{"formula": "Ca₂Pt₄ZnSb₃", "sg": "P4̄m2, no. 115", "xc": "r²SCAN", "energy above the convex hull [meV/atom]": 77, "atomization energy per atom [eV/atom]": 4.40, "DOS(EF) [per eV per atom]": 0.42, "Sommerfeld constant without mass enhancement [mJ/(mol K²)]": 9.8, "density [g/cc]": 9.97, "formation energy E_f calculated with spin–orbit coupling (SOC) [eV/atom]": -0.769}
{"formula": "TiCoCu", "sg": "I4mm", "case": "+2.4% biaxial strain in the (001) plane", "xc": "PBEsol+DMFT", "linear specific heat coefficient γ [mJ/(mol K²)]": 11.343}
{"formula": "V₃Al", "sg": "P4/mmm, no. 123", "case": "ε_biax = -2.4% in the (100) plane", "xc": "PBEsol+DMFT", "linear specific heat coefficient γ [mJ/(mol K²)]": 9.096}
{"formula": "TiAuZn₂", "sg": "Fm3̄m, no. 225", "xc": "PBEsol+DMFT", "linear specific heat coefficient γ [mJ/(mol K²)]": 11.764}